Simulation summary

Crystal & Symmetry & Theory & Remark & Result \\
\hline
BaAlF6 & R-3m & r2SCAN meta-GGA & - & unit cell volume (hexagonal axes) 325.0 Å³; number of formula units Z 3 \\
CdHgSe$_{2}$ & P$\bar{4}$m2, #115 & SevenNet-l3i5+D3(BJ) (machine-learned potential) & - & unit cell volume 116.8 Å³; number of formula units Z 1 \\
Sc$_{2}$Mo$_{2}$C$_{3}$ & C2/m, #12 & r2SCAN meta-GGA & - & unit cell volume 182.8 Å³; number of atoms in the cell 14; volume per atom 13.06 Å³ \\
Ca3Cu12Sn16VO48 & Fmm2 & HSE06 hybrid DFT & - & unit cell volume (Z = 4) 3590 Å³ \\
Al$_{3}$Te$_{5}$ & P2$_{1}$/c, #14 & r2SCAN meta-GGA & - & unit cell volume 1116 Å³; number of formula units Z 4 \\
Ba$_{2}$ZrPbO$_{6}$ & P4/mmm, #123 & WC & - & unit cell volume (Z = 1) 153.3 Å³; volume per atom 15.33 Å³ \\
Ca$_{3}$RhBi$_{3}$ & Immm, #71 & r2SCAN meta-GGA & - & unit cell volume 1628 Å³; number of atoms in the cell 56 \\
diamond-cubic Ge & Fd$\bar{3}$m, #227 & DFT-LDA & - & unit cell volume (8 atoms) 177.8 Å³ \\
CuVF$_{6}$ & R$\bar{3}$, #148 & DFT (PBEsol) & - & unit cell volume (hexagonal axes, Z = 3) 290.4 Å³ \\
MnSnVO$_{6}$ & P2$_{1}$/c, #14 & r2SCAN+U+rVV10 & - & unit cell volume 381.2 Å³; number of formula units Z 4; volume per atom 10.59 Å³ \\
YFeC$_{2}$ & Amm2, #38 & r2SCAN meta-GGA & - & unit cell volume (8 atoms) 99.60 Å³ \\
RuNiSn$_{4}$ & R$\bar{3}$m, #166 & r2SCAN meta-GGA & - & unit cell volume (hexagonal axes) 370.7 Å³; number of atoms in the cell 18; volume per atom 20.60 Å³ \\
Pb$_{2}$NbZrO$_{6}$ & Fm$\bar{3}$m, #225 & PET-OMAD-S (machine-learned potential) & - & unit cell volume 547.7 Å³; number of formula units Z 4 \\
WSi$_{3}$O$_{8}$ & C2, #5 & MACE-MPA-0 (machine-learned potential) & - & unit cell volume 418.4 Å³; number of formula units Z 2 \\
ZrNCl & R-3m & r2SCAN+rVV10 & - & unit cell volume (hexagonal axes) 311.4 Å³; number of atoms in the cell 18 \\
CsPtO$_{2}$ & C2/m, #12 & r2SCAN meta-GGA & - & unit cell volume 397.3 Å³; number of atoms in the cell 16 \\
BaScAgS$_{2}$Se & Cmcm, #63 & MACE-MPA-0 (machine-learned potential) & - & unit cell volume 584.7 Å³; number of formula units Z 4 \\
Ti$_{3}$Mg$_{5}$ & Pmmm, #47 & TM & - & unit cell volume (Z = 1) 156.3 Å³ \\
L10 NiPd & P4/mmm & PET-OMat-S (machine-learned potential) & - & unit cell volume (2 atoms) 26.34 Å³; volume per atom 13.17 Å³ \\
4H-SnSe2 & P63mc & PBE+D3(BJ) & - & unit cell volume (6 atoms) 153.4 Å³; volume per atom 25.56 Å³ \\
CrOCl & Pmmn & RPBE & it relaxed far from the starting structure & unit cell volume (6 atoms) 119.2 Å³ \\
alpha-Co$_{2}$Si & - & r2SCAN meta-GGA & - & unit cell volume 125.5 Å³; number of atoms in the cell 12 \\
rhodochrosite (MnCO3) & R-3c & r2SCAN meta-GGA & - & unit cell volume (hexagonal axes) 306.3 Å³; number of atoms in the cell 30; volume per atom 10.21 Å³ \\
Fe$_{5}$Ni & R$\bar{3}$m, #166 & MACE-MPA-0 (machine-learned potential) & - & unit cell volume (hexagonal axes, Z = 3) 247.4 Å³ \\
ZrSe$_{2}$I$_{2}$ & C2/m, #12 & r2SCAN+D3(BJ) & - & unit cell volume (20 atoms) 654.7 Å³; volume per atom 32.73 Å³ \\
Ba$_{3}$Ru$_{2}$O$_{7}$ & I4/mmm, #139 & r2SCAN meta-GGA & - & unit cell volume (Z = 2) 345.1 Å³ \\
K2NiAs2 & Cmcm & DFT (PBE) & - & unit cell volume (20 atoms) 546.0 Å³; volume per atom 27.30 Å³ \\
CdI$_{2}$ & P4$_{2}$/nmc, #137 & DFT-LDA & - & unit cell volume (Z = 2) 230.7 Å³ \\
Sm$_{3}$Ru$_{4}$Ge$_{13}$ & Pm$\bar{3}$n, #223 & r2SCAN meta-GGA & - & unit cell volume (40 atoms) 740.8 Å³ \\
antifluorite Li$_{2}$O & - & MACE-MPA-0+D3(BJ) (machine-learned potential) & - & unit cell volume 95.52 Å³; number of atoms in the cell 12; volume per atom 7.960 Å³ \\
Ir$_{10}$NiPt & I4/mmm, #139 & DFT (PBEsol) & - & unit cell volume 333.1 Å³; number of atoms in the cell 24 \\
KInSe$_{2}$ & C2/c, #15 & revPBE & - & unit cell volume 2270 Å³; number of formula units Z 16; volume per atom 35.47 Å³ \\